First-principles data

- hexagonal YSc3 [P-6m2]: r2SCAN field gradient Vzz (Y) -2.81 ×10²¹ V/m², field gradient's asymmetry (Y) 0.00